formula  space group  functional  result
Hf₃Ge₂  P4/mbm  r2SCAN  unscreened Drude plasma energy 3.45 eV; lowest unscreened intraband plasma energy over electric-field directions 3.28 eV; energy of the lowest-lying plasmon 18.68 eV; αs (opaque sample) 49 %; daylight transmittance of a 10 nm film 27 %; bandwidth of hyperbolic dispersion 0.00 eV
Ir₄Ca₂Ge₃As  P4̄m2  r2SCAN  elastic modulus c11 194 GPa; elastic modulus c12 127 GPa; elastic modulus c13 123 GPa; elastic modulus c33 206 GPa; elastic modulus c44 44.3 GPa; elastic modulus c66 51.2 GPa
Zn₂AuPt₅  Pbam  r2SCAN  number of 5d electrons per platinum atom in filled states 9.1; centroid of the occupied Pt 5d PDOS (EF = 0) -3.12 eV; number of 5d electrons per gold atom in filled states 9.7; centroid of the occupied Au 5d PDOS (EF = 0) -4.67 eV; number of 3d electrons per zinc atom in filled states 10; centroid of the occupied Zn 3d PDOS (EF = 0) -7.11 eV
Cu₃YPb₂Ba₂O₈  P222₁  HSE06  size of the largest magnetic moment inside any copper atomic sphere 0.67 μB